| Crystal | Symmetry | System | Theory | Result |
|---|---|---|---|---|
| Cl6CuFeRb2 | Fm-3m | - | r2SCAN+U | average Bader charge of Rb 0.88 e; average Bader charge of Cu 0.83 e; average Bader charge of Fe 1.58 e; average Bader charge of Cl -0.70 e |
| KGaH4 | Pnma | holes | HSE06 with spin–orbit coupling | thermopower at 600 K for a doping level of 1e+18 cm⁻³ 762 uV/K; thermopower at 600 K for a doping level of 1e+19 cm⁻³ 564 uV/K; thermopower at 600 K for a doping level of 1e+20 cm⁻³ 367 uV/K; thermopower at 600 K for a doping level of 1e+21 cm⁻³ 179 uV/K |
| NbP2Se8 | P-4n2 | - | r2SCAN+rVV10 | m_e* (∥ ab) 1.9 m_0; electron effective mass m_e* along the c direction 3.3 m_0 |
| MgHgCd2S4 | I-42m | - | hybrid DFT (HSE06) | calculated minimum direct band gap 2.21 eV; calculated band gap with SOC 2.20 eV |
| α-tungsten disilicide | - | absolute temperature 300 K | DFT (r2SCAN) | frequency ω at which the normalized cumulative κ_L reaches 50% 114 cm^-1; frequency ω at which the normalized cumulative κ_L reaches 90% 312 cm^-1 |
| InNiGe | F-43m | - | DFT-PBEsol | formation energy per atom -0.16 eV atom⁻¹ |
| clinopyroxene Ge2NaO6V | - | absolute temperature 600 K | r2SCAN+U | a-axis lattice thermal conductivity 2.3 W/m-K; κ_ph ∥ b 2.6 W/m-K; lattice thermal conductivity along [001] 3.3 W/m-K |
| Co2CuF8Sr | Cmmm | - | r2SCAN+U | calculated electronic band gap 1.25 eV |